First-principles data

According to MACE-MPA-0 (machine-learned potential), MnCoNi2Al4 (space group P4/mmm, tetragonal) has a heat of formation of -0.5 eV/atom.